Computed values

Formula	Symmetry	Functional	Volume of the unit cell (16 atoms) [Å³]
Cu2GaAsSe4	I-42m	CAM-B3LYP	379.9